{"formula": "Y3Pt4Al4", "sg": "Immm", "xc": "DFT (r2SCAN)", "E_form [eV atom⁻¹]": -1.22}
{"formula": "FeAlGe", "sg": "P4/nmm", "xc": "DFT (r2SCAN)", "E_form [eV atom⁻¹]": -0.10}
{"formula": "BaRhIn", "sg": "P21/c", "xc": "r2SCAN+rVV10", "E_form [eV atom⁻¹]": -0.48}
{"formula": "K3Ti2NbO8", "sg": "P-3m1", "xc": "DFT (r2SCAN)", "E_form [eV atom⁻¹]": -2.81}
{"formula": "AgCdSb", "sg": "F-43m", "xc": "DFT (r2SCAN)", "E_form [eV atom⁻¹]": -0.01}
{"formula": "Nb4Al3", "sg": "P6/mmm", "xc": "PET-OMAD-S (machine-learned potential)", "E_form [eV atom⁻¹]": -0.30}
{"formula": "cubic BaSnO3", "xc": "DFT-PBEsol", "E_form [eV atom⁻¹]": -2.34}
{"formula": "Al3PAsSb", "sg": "Cm", "xc": "DFT-PBEsol", "E_form [eV atom⁻¹]": -0.34}